Gd4Mg2Pd3 (Cmmm) was studied in r2SCAN, where its unit cell volume equals 890.3 Å³, its number of atoms in the cell equals 36 and its volume per atom equals 24.73 Å³.

Mg$_3$Pb$_3$Se$_5$Te (P3m1, No. 156) was studied in r2SCAN, where its unit cell volume equals 394.7 Å³ and its number of atoms in the cell equals 12.

Within r2SCAN, Nb$_3$AsP$_6$O$_{24}$ (R3, No. 146) is found to have a volume of the unit cell (hexagonal axes) of 1452 Å³ and a number of formula units Z of 3.

Within HSE06, MgCu$_2$SiSe$_3$Te (Cm, No. 8) is found to have a unit-cell volume (Z = 2) of 376.9 Å³ and a volume per atom of 23.56 Å³.

Within PET-MAD-S 1.6 (machine-learned potential), Ca$_2$ZnF$_6$ (Immm, No. 71) is found to have a cell volume of 222.5 Å³ and a number of atoms in the cell of 18.

Within PBE, KSb (P2$_1$/c, No. 14) is found to have a cell volume of 635.5 Å³ and a number of atoms in the cell of 16.

Within MACE-MPA-0 (machine-learned potential), Ca$_2$RuAsO$_6$ (C2/m, No. 12) is found to have a volume of the conventional unit cell of 230.5 Å³ and a number of formula units Z of 2.

Within r2SCAN, CaZr$_2$Zn$_3$ (P4/mmm, No. 123) is found to have a cell volume of 119.8 Å³ and a number of atoms in the cell of 6.